θ-Al₂O₃, point defect V(O)⁰ (on the site with bonds of Al 1.75, Al 1.87, Al 1.87 Å), neutral charge state by RPA+ on HSE06's orbitals (remark: this method missed its lab check) => E_form vs. ½ O₂(g) 7.13 eV